Simulation summary

orthorhombic Ba2SrO3 (No. 71), (103) surface plane, outermost layer O, subsurface Ba2SrO, from the bulk band edges by HSE06 hybrid DFT => surface electron affinity 0.41 eV
gallium arsenide (GaAs), (110) surface plane, outermost layer GaAs, subsurface GaAs, from the bulk band edges by r2SCAN meta-GGA => surface electron affinity 4.16 eV [measured: surface electron affinity 4.05 eV (single crystal, (110) face, cleaved surface)]
trigonal Rb3Sb2Br9 (No. 164), (10-10) surface plane, outermost layer RbBr, subsurface 2 Br, from the bulk band edges by r²SCAN+rVV10 => surface electron affinity 3.42 eV
ilmenite-type MgGeO3 (R-3), (01-12) surface, ending in O over O and Mg, from the bulk band edges by HSE06 hybrid DFT => surface electron affinity 2.08 eV
chalcopyrite silver gallium telluride, (101) surface plane, outermost layer Te, subsurface Ga, from the bulk band edges by HSE06 hybrid DFT => surface electron affinity 4.18 eV
monoclinic magnesium manganite (MgMn2O4) (No. 8), (110) surface plane, outermost layer a half layer of Mn, subsurface Mn and 4 O, from the bulk band edges by r²SCAN+U => surface electron affinity 2.61 eV
cubic CaY2O4 (No. 227), (100) surface plane, outermost layer a half layer of Ca, subsurface 2 O, from the bulk band edges by HSE06 hybrid DFT => surface electron affinity 0.18 eV
tetragonal Cu2CdGeTe4 (No. 121), (110) surface plane, outermost layer CdGeTe2, subsurface Te, from the bulk band edges by r²SCAN+rVV10 => surface electron affinity 5.00 eV
orthorhombic Mg4(CN2)N2 (No. 62), (210) surface plane, outermost layer Mg, subsurface 2 N, from the bulk band edges by r2SCAN meta-GGA => surface electron affinity 1.65 eV
orthorhombic CaPtH4 (No. 71), (100) surface plane, 11.6 Å thick layer by HISS => surface electron affinity 3.46 eV
triclinic bismuth tantalate, (001) surface plane, outermost layer O, subsurface Bi, O, O, Ta and O, from the bulk band edges by r2SCAN meta-GGA => surface electron affinity 2.89 eV
triclinic CaNiP2O7 (No. 2), (101) surface plane, outermost layer 2 O, subsurface Ni, from the bulk band edges by r²SCAN+U => surface electron affinity 3.61 eV
In2GaTeSe2, neutral indium monovacancy (site 1 of 4) in a sheet, cell size N_atoms = 36 by HSE06 hybrid DFT (remark: doubtful) => electron affinity 5.29 eV
triclinic copper tungstate (CuWO4) (No. 2), (001) surface plane, outermost layer O, subsurface Cu, from the bulk band edges by r2SCAN meta-GGA => surface electron affinity 4.95 eV
monoclinic Bi2Ge2O7 (No. 12), (110) surface plane, outermost layer O, subsurface O and Bi, from the bulk band edges by HSE06 hybrid DFT => surface electron affinity 3.77 eV
Ba2TiSe4 (I4/mmm), (100) surface, 12.3 Å film by r2SCAN meta-GGA (remark: doubtful: the cell's symmetry or starting geometry may have kept it from a lower structure) => surface electron affinity 4.29 eV
trigonal BiHfSbO6 (No. 163), (10-10) surface plane, outermost layer Sb (out of HfSb), subsurface a half layer of O, a half layer of O, Hf (out of HfSb) and Bi2O4, from the bulk band edges by r2SCAN meta-GGA => surface electron affinity 3.15 eV
InGeS3 (P-31m), (2-1-15) surface, ending in Ge0.5S1.5 (out of InGeS3) over InGe0.5S1.5 (out of InGeS3) and InGeS3, from the bulk band edges by r²SCAN+rVV10 => surface electron affinity 4.84 eV
monoclinic InCrO4F (No. 12), (001) surface plane, outermost layer F, subsurface InO2, from the bulk band edges by HSE06 hybrid DFT => surface electron affinity 6.59 eV
alpha-VO(TeO3) (P21/c), (010) surface, ending in O over V, Te and O, from the bulk band edges by r²SCAN+U => surface electron affinity 5.24 eV
spinel Sn3N4 (Fd-3m), (100) surface, ending in half a plane of Sn over 2 N, from the bulk band edges by r2SCAN meta-GGA => surface electron affinity 4.92 eV
orthorhombic Al3BP3As (No. 25), (010) surface plane, 9.3 Å thick layer by HSE06 hybrid DFT => surface electron affinity 4.68 eV
orthorhombic Ba2La2Co4O11 (No. 47), (011) surface plane, outermost layer a half layer of O, subsurface O, from the bulk band edges by HSE06 hybrid DFT => surface electron affinity 3.89 eV
monoclinic Na2UTe2O10 (No. 12), (20-1) surface plane, outermost layer O, subsurface Na, from the bulk band edges by HSE06 hybrid DFT => surface electron affinity 4.53 eV